Computed values

r2SCAN+rVV10 predicts that C16H18Cs2N4O12V2 (P-1) has a formation energy from the elements of -0.73 eV atom⁻¹.